Calculated properties

crystal & space group & functional & result \\
\hline
cubic Sr$_{6}$Si$_{2}$NCl & Fm$\bar{3}$m & r2SCAN+rVV10 & volume of the unit cell (Z = 4) 1188 Å³ \\
monoclinic gold monosulfide & P2$_{1}$/c & rev-vdW-DF2 & cell volume V (8 atoms) 163.4 Å³ \\
monoclinic B$_{5}$SeS$_{4}$ & C2/m & DFT (r2SCAN) & volume of the unit cell 602.8 Å³; number of formula units Z 4 \\
tetragonal Ag$_{2}$CdSiTe$_{4}$ & I$\bar{4}$2m & r2SCAN+rVV10 & cell volume (Z = 2) 495.7 Å³ \\
tetragonal TiNb$_{2}$Zn & P4mm & DFT (r2SCAN) & cell volume V 67.04 Å³; number of atoms in the cell 4; volume per atom 16.76 Å³ \\
tetragonal bismuth ferrite & - & rev-vdW-DF2 & cell volume (Z = 1) 65.53 Å³; volume per atom 13.11 Å³ \\
monoclinic ordered GeTe$_{0.5}$S$_{0.5}$ & Cm & rev-vdW-DF2 & unit cell volume (8 atoms) 193.4 Å³ \\
tetragonal Ir$_{4}$Cd$_{3}$Si & I4/mmm & PET-MAD-S 1.6 (machine-learned potential) & unit-cell volume 249.8 Å³; number of atoms in the cell 16 \\
trigonal V$_{2}$MoCo$_{9}$ & P$\bar{3}$m1 & HISS & volume of the unit cell (12 atoms) 125.1 Å³ \\
rhombohedral manganese selenide & R$\bar{3}$m & SevenNet-0 (machine-learned potential) & unit cell volume (hexagonal axes) 120.2 Å³; number of formula units Z 3 \\
cubic ZrNi$_{4}$Au & F$\bar{4}$3m & DFT (r2SCAN) & unit cell volume (Z = 4) 311.5 Å³ \\
trigonal Gd$_{2}$CN$_{2}$O$_{2}$ & P$\bar{3}$m1 & PET-OMat-S (machine-learned potential) & cell volume 103.7 Å³; number of formula units Z 1 \\